DFT results

TbSbTe [No. 129], (001) surface by r2SCAN+rVV10 -> work function φ 5.53 eV
Sc₂PtZn [No. 225], (100) surface, outermost layer PtZn, subsurface 2 Sc by r2SCAN -> work function φ 4.22 eV
Cu3Au-type ZrPt₃, (110) surface, outermost layer 2 Pt, subsurface ZrPt by r2SCAN -> work function φ 4.86 eV
β-divanadium nitride, (112̄1) surface, outermost layer 3 V, subsurface 2 N by r2SCAN -> work function φ 4.43 eV
Ca₂Ni₂O₅ [No. 55], (110) surface by r2SCAN -> work function φ 5.54 eV
MnNi2Al3 [P4/mmm], (100) surface, ending in 3 Al over MnNi2 by r2SCAN -> work function φ 3.93 eV
Ti₂GaAl [No. 123], (221) surface by r2SCAN -> work function φ 4.03 eV
Nb₂C (diniobium carbide) [No. 62], (010) surface, 6.1 Å film by PBEsol -> work function φ 3.53 eV
Pr2Rh2Cu [C2/c], (201) surface by r2SCAN -> work function φ 3.12 eV
Ni₃Sn₄ [No. 12], (100) surface, outermost layer half a layer of Ni, subsurface Sn by r2SCAN -> work function φ 4.34 eV
Cr3Si-type Nb₃Pt, (100) surface, outermost layer Nb, subsurface Nb₂Pt by r2SCAN -> work function φ 3.77 eV
half-Heusler YNiBi [F-43m], (100) surface, ending in half a plane of Ni over YBi by r2SCAN -> work function φ 3.40 eV
Hf₃C₂ [No. 166], (112̄0) surface, 4.9 Å film by HSE06 -> work function φ 3.29 eV
Ca₅Zn₃ [No. 140], (110) surface, outermost layer Zn, subsurface 2 Ca by r2SCAN -> work function φ 3.17 eV
Co2Ge [Pnma], (001) surface, ending in Co over Ge by r2SCAN -> work function φ 4.64 eV
Ba2Cu2HfSe5 [C2/m], (010) surface, ending in Ba2Cu2HfSe5 over Ba2Cu2HfSe5 by r2SCAN+rVV10 -> work function φ 3.79 eV